First-principles data

With r2SCAN+rVV10, we obtain for a film of cubic PbS(100) on cubic SrZrO3(100) a work of interfacial separation of 1.25 J/m², a shortest interatomic distance across the interface of 2.71 Å and an interfacial dipole energy of 0.580 eV.
Calculations on ZnV3O8 in Iba2, No. 45 with HSE06 yield a computed band gap of 2.95 eV.